Simulation summary

compound  symmetry  system  method  remark  result  measured
trigonal Ga₃NAs₂  P3m1, No. 156  -  DFT (r2SCAN)  -  lowest optical phonon at the zone centre (negative if imaginary) 58.00 cm⁻¹  -
cubic Rb₃OI  Pm3̄m, No. 221  -  DFT (PBEsol)  without LO-TO splitting  highest zone-center phonon 160 cm⁻¹  -
triclinic CuZn₂WO₆  P1, No. 1  -  r2SCAN and HSE06  signs depend on the cell's orientation  piezoelectric strain coefficient (d21) -11.4 pC/N; piezoelectric strain coefficient (d22) 1.5 pC/N; piezoelectric strain coefficient (d23) 29.3 pC/N; piezoelectric strain coefficient (d24) 18.0 pC/N; piezoelectric strain coefficient (d25) -4.8 pC/N; piezoelectric strain coefficient (d26) -9.4 pC/N  -
cubic HoPt₃  Pm3̄m, No. 221  -  vdW-DF3-opt2  -  lattice constant a 4.077 Å  a = 4.058 Å (ordered Cu3Au type)
rhombohedral Sc₂(CN₂)₃ (scandium carbodiimide)  R3̄c, No. 167  neutral scandium vacancy (V_Sc), Sc-rich  DFT (r2SCAN)  -  unrelaxed formation energy 12.97 eV; change of net moment 1 μB  -
triclinic Li₂PbMoCl₈  P1̄, No. 2  -  r2SCAN+U+rVV10 shifted to the HSE06 gap  -  refractive index at long wavelengths 2.01; electronic permittivity 4.03; refractive index at 589 nm 2.00; birefringence at long wavelengths 0.164; birefringence at 589 nm 0.344; onset of direct absorption at 1 per μm 1.67 eV  -
trigonal MgZn₄S₅  P3m1, No. 156  lithium-on-zinc substitution (Li_Zn), site 1a at 0 0 0.8, in the growth that favours it most  r2SCAN with HSE06 band edges  further charges may be stable  formation energy with Fermi level in mid gap -0.18 eV  -
Si7C  P-43m  -  DFT (r2SCAN)  may be too low, without LO-TO splitting  highest phonon frequency 619 cm-1  -
monoclinic Pd₈Pt₂Sn  C2/m, No. 12  -  DFT (r2SCAN)  -  states at the Fermi level per eV per atom of its element (Pd 4d) 1.03; states at the Fermi level per eV per atom of its element (Pt 5d) 1.59; states at the Fermi level per eV per atom of its element (Sn 5s) 0.084; states at the Fermi level per eV per atom of its element (Sn 5p) 0.20  -
monoclinic LiZnBeAlSe₄  Pc, No. 7  -  r2SCAN+rVV10, without spin-orbit coupling, over all directions  -  electron effective mass 0.25 electron masses  -
monoclinic Ag₂BiScSe₄  P2/m, No. 10  -  r2SCAN + spin-orbit coupling  The undoped crystal's own electrons and holes change the coefficient by 10 μV/K or more up to 10¹⁸ per cm³ at 600 K and up to 10¹⁹ at 900 K, and the second set's often at heavier doping and lower temperature too. Those values hang on the gap, and on giving electrons and holes the same relaxation time. r2SCAN usually makes a gap too narrow. HSE06 gives these bands a gap of 0.70 eV  undoped Seebeck coefficient (best conducting, 300 K) 458 μV/K; undoped Seebeck coefficient (best conducting, 600 K) 239 μV/K; undoped Seebeck coefficient (best conducting, 900 K) 166 μV/K; undoped Seebeck coefficient (second, 300 K) -537 μV/K; undoped Seebeck coefficient (second, 600 K) -314 μV/K; undoped Seebeck coefficient (second, 900 K) -144 μV/K  -
orthorhombic K₂TlAgBr₄  Cmcm, No. 63  -  r2SCAN+rVV10  -  field gradient Vzz (Ag) -1.50 ×10²¹ V/m²; field gradient's asymmetry (Ag) 0.96  -